Simulation summary

Ta [Pm-3n]
functional: DFT (r2SCAN)
Hill-averaged Poisson ratio: 0.349
longitudinal sound speed in the polycrystalline material: 4.292 km/s
aggregate shear-wave velocity V_S: 2.067 km/s
Debye temperature (elastic): 261.4 K
measured: Ta (Im-3m): transverse speed of sound 2.03 km/s, Debye temperature 228 K (resistivity); Ta (bcc (A2), Im-3m): longitudinal speed of sound 4240 m/s; Ta (bcc, Im-3m): Poisson's ratio 0.35 (soft annealed)

K5AuP2 [P6_3/mmc, hexagonal], K_i, in the growth that favours it most
functional: r²SCAN+rVV10 with HSE06 band edges
defect formation energy with E_F halfway between the VBM and CBM: 0.19 eV

Y3Rh9Sn3As2 [P-62m]
functional: DFT (r2SCAN)
density of states at the Fermi level: 0.41 per eV per atom

AgCuTiTe3 [C2/m]
functional: hybrid DFT (HSE06)
calculated bandgap: 0.5 eV

CsLaO2 [P6_3/mmc, hexagonal]
functional: DFT (r2SCAN)
abs(C_Q) for La: 103 MHz
highest La NQR frequency: 22.1 MHz
EFG V_zz (O): 0.97 ×10²¹ V/m²
EFG asymmetry parameter η at the O site: 0.00
abs(C_Q) for O: 0.603 MHz
highest O NQR frequency: 0.181 MHz

KNa2P3O6N3H3·2H2O [P-1, triclinic]
functional: DFT (r2SCAN)
avg. Bader vol. (K): 20.8 Å^3
avg. Bader vol. (Na): 8.3 Å^3
avg. Bader vol. (P): 3.2 Å^3
avg. Bader vol. (O): 17.9 Å^3
avg. Bader vol. (N): 15.6 Å^3
avg. Bader vol. (H): 2.2 Å^3

PbNp2O8 [C2/m, monoclinic]
functional: hybrid DFT (HSE06)
calculated bandgap: 2.1 eV

Pb3SnSTe3 [R3m, rhombohedral], +1% uniaxial strain along [0001]
functional: DFT (r2SCAN)
lowest ω_opt(Γ) (< 0 if imaginary): 25.27 cm^-1

BaMg11Pd [C2/m, monoclinic]
functional: DFT (r2SCAN)
G-modulus: 18.3 GPa
Young modulus: 47.4 GPa
Poisson's ratio: 0.30
D_calc: 2.72 g/cc
bulk modulus: 38.5 GPa
universal anisotropy index A^U: 1.8

MgTaIrZn [F-43m, cubic]
functional: hybrid DFT (HSE06)
lowest ω_opt(Γ) (< 0 if imaginary): 112.9 cm^-1

Pt2Te2Se5S3 [P1]
functional: rVV10
E_f: -0.1 eV atom⁻¹

Sc2O3 [R-3c]
functional: Boltzmann equation in the hybrid HSE06
relative weight of the Wigner coherence term in κ_lat at 300 K (BTE with the HSE06 hybrid functional): 3.17 %
HSE06 Boltzmann-transport lattice thermal conductivity anisotropy (highest/lowest direction) at 300 K: 1.01
min. principal κ_L (300 K, BTE, HSE06): 15.49 W/m·K
mean relative phonon linewidth at 300 K (HSE06): 1.4 %
orientation-averaged phonon thermal conductivity at 300 K calculated with the HSE06 hybrid functional: 15.55 W/m·K
measured: Sc2O3 (cubic, Ia-3): thermal conductivity 18 W/(m K)

Ni2GeSi [Pmc2_1, orthorhombic]
functional: DFT (r2SCAN)
EPC constant λ: 0.22
relative contribution of the three lowest phonon branches to λ: 23 %
critical temperature for superconductivity: 0.00 K
anisotropic superconducting transition temperature: 0.00 K
Sommerfeld constant γ including the electron-phonon factor (1 + λ): 3.0 mJ/(K² mol of formula units)
total density of states at E_F (spin up + spin down): 0.26 per eV per atom

Sr2ZrMoO6 [P21/c], (100) surface, on: cation
functional: DFT (r2SCAN)
energy change upon CO adsorption on a metal or metalloid ion: -1.39 eV

SrPdF6 [R-3, rhombohedral], holes
functional: HSE06 + SOC
remark: The holes are so heavy that they may hop rather than move in bands, which the calculation assumes
S at carrier concentration 1e+18 cm⁻³ and T = 300 K: 809 μV/K
S at carrier concentration 1e+19 cm⁻³ and T = 300 K: 611 μV/K
S at carrier concentration 1e+20 cm⁻³ and T = 300 K: 413 μV/K
S at carrier concentration 1e+21 cm⁻³ and T = 300 K: 216 μV/K

LiMgZnAlS4 [I-4, tetragonal]
functional: DFT (r2SCAN)
conduction-band density of states effective mass: 0.58 mₑ
hole DOS mass: 2.41 mₑ
minimum energy separation to the next conduction band for states near the CBM: 0.01 eV
smallest principal value of the conduction-band effective mass tensor: 0.37 mₑ
electron effective mass in the heaviest direction: 0.51 mₑ
splitting between the spin-up and spin-down conduction band minima: 0.00 eV